We ran r²SCAN+rVV10 on C7H14ClNS2Sn [P-1] and found that its principal EFG component V<sub>zz</sub> at the N site is -6.72 ×10²¹ V/m², its EFG asymmetry parameter η at the N site is 0.03, its modulus of the nitrogen nuclear quadrupole coupling e²Qq/h is 3.32 MHz, its highest pure quadrupole resonance frequency of nitrogen is 2.51 MHz, its principal EFG component V<sub>zz</sub> at the Sn site is -38.2 ×10²¹ V/m² and its EFG asymmetry parameter η at the Sn site is 0.40.